Simulation summary

formula & space group & method & remark & result \\
\hline
Al$_{4}$N$_{3}$Sb & P3m1, trigonal & r2SCAN+D3(BJ) & doubtful: the cell may not be fully relaxed & volume of the conventional unit cell (Z = 2) 328.2 Å³; volume per atom 20.51 Å³ \\
ZrWC & P3m1, trigonal & SevenNet-0 (machine-learned potential) & - & unit cell volume (Z = 1) 43.79 Å³; volume per atom 14.60 Å³ \\
wurtzite InSb & P63mc & PET-OMAD-S (machine-learned potential) & - & unit cell volume 138.4 Å³; number of formula units Z 2; volume per atom 34.60 Å³ \\
Heusler ScCu2In & Fm-3m & BLYP & - & volume of the unit cell 276.4 Å³; number of atoms in the cell 16 \\
DyOsB$_{2}$ & Pnma, orthorhombic & r2SCAN & - & volume of the conventional unit cell (16 atoms) 198.1 Å³ \\
RbVS$_{2}$ & C2/c, monoclinic & r2SCAN+rVV10 & - & cell volume V (Z = 8) 871.4 Å³ \\
Sr$_{2}$HfSnO$_{6}$ & Fm$\bar{3}$m, cubic & SevenNet-0 (machine-learned potential) & - & unit cell volume 561.7 Å³; number of atoms in the cell 40 \\
LiSbSe2 & P21/m & PBE & - & volume of the conventional unit cell 198.0 Å³; number of formula units Z 2 \\
LiAl$_{5}$Te$_{8}$ & C2, monoclinic & r2SCAN+rVV10 & - & volume of the unit cell (Z = 2) 865.5 Å³ \\
PdSe$_{2}$ (palladium diselenide) & C2/c, monoclinic & HSE06+D3(BJ) & - & unit cell volume 235.1 Å³; number of formula units Z 4; volume per atom 19.59 Å³ \\
Ag2ScF6 & Pnnm & r2SCAN & - & unit cell volume (Z = 2) 291.2 Å³ \\
Ca$_{4}$Sn$_{2}$SeS$_{7}$ & Pm, monoclinic & MACE-MPA-0 (machine-learned potential) & - & volume of the unit cell 332.3 Å³; number of atoms in the cell 14; volume per atom 23.74 Å³ \\
YMo4Cu3O12 & Im-3 & r2SCAN & - & volume of the unit cell 427.8 Å³; number of atoms in the cell 40 \\
Mo6Sn2O & Fm-3m & r2SCAN+rVV10 & - & unit cell volume 556.1 Å³; number of formula units Z 4 \\
ScRhCuZn & F$\bar{4}$3m, cubic & r2SCAN & - & cell volume V (16 atoms) 235.7 Å³ \\
SnSiO4 & C2221 & PBEsol & - & unit-cell volume (24 atoms) 389.8 Å³ \\
Y$_{2}$Pd$_{5}$Ga$_{5}$ & Pmmm, orthorhombic & r2SCAN & - & unit-cell volume (12 atoms) 208.4 Å³ \\
HfTa$_{3}$Pd$_{2}$Sb$_{6}$ & Fmm2, orthorhombic & r2SCAN & - & unit cell volume (Z = 4) 997.0 Å³ \\
ZrSiO$_{4}$ (zirconium(IV) silicate) & F$\bar{4}$3m, cubic & MACE-MPA-0 (machine-learned potential) & - & unit cell volume (24 atoms) 579.2 Å³ \\
WO$_{3}$ (tungstic oxide) & P6/mmm, hexagonal & HSE06 & - & volume of the unit cell 41.83 Å³; number of formula units Z 1 \\
ScYAlN$_{3}$ & I4mm, tetragonal & PET-MAD-S 1.6+D3(BJ) (machine-learned potential) & - & conventional cell volume 140.1 Å³; number of formula units Z 2 \\
TaNb$_{2}$Si$_{4}$Ge$_{2}$ & P1, triclinic & HSE06 & - & volume of the conventional unit cell (9 atoms) 134.2 Å³; volume per atom 14.92 Å³ \\
Ti$_{2}$Si & Immm, orthorhombic & r2SCAN & - & cell volume V (6 atoms) 91.65 Å³ \\
CsIr$_{2}$Si$_{2}$ & I4/mmm, tetragonal & r2SCAN+rVV10 & - & unit cell volume (Z = 2) 236.5 Å³ \\